{"compound": "AuCl6Zr", "space_group": "P-1, no. 2", "method": "r²SCAN+D3(BJ)-ATM", "volume of the unit cell [Å³]": 202.5, "number of formula units Z": 1}
{"compound": "Mn2CoO3", "space_group": "P-3m1", "method": "SevenNet-l3i5 (machine-learned potential)", "conventional cell volume [Å³]": 65.48, "number of formula units Z": 1}